DFT results

r2SCAN meta-GGA predicts that rubidium zinc fluoride (Rb₃Zn₂F₉) (space group R-3c, No. 167) has an energy above hull of 42 meV/atom, a cohesive energy of 3.36 eV/atom, a states at Fermi level of 0.70 per eV per atom, an unenhanced Sommerfeld coefficient of 23.2 mJ/(mol K²) and a density of 4.21 g/cm³.
r2SCAN meta-GGA predicts that RhPd₃ intermetallic (space group I4/mmm, No. 139) has an energy above hull of 58 meV/atom, a cohesive energy of 4.38 eV/atom, a states at Fermi level of 0.87 per eV per atom, an unenhanced Sommerfeld coefficient of 8.20 mJ/(mol K²) and a density of 11.87 g/cm³.
r2SCAN meta-GGA gives Mn3FeIr12 (space group P4/mmm) an energy above hull of 25 meV/atom, a cohesive energy of 6.43 eV/atom, a states at Fermi level of 0.89 per eV per atom, an unenhanced Sommerfeld coefficient of 33.8 mJ/(mol K²), a density of 18.87 g/cm³ and a formation energy with spin-orbit coupling of -0.203 eV/atom.
r2SCAN meta-GGA gives NbVCo₂ intermetallic (space group P4/mmm, No. 123) an energy above hull of 26 meV/atom, a cohesive energy of 5.25 eV/atom, a states at Fermi level of 0.46 per eV per atom, an unenhanced Sommerfeld coefficient of 4.36 mJ/(mol K²) and a density of 8.14 g/cm³.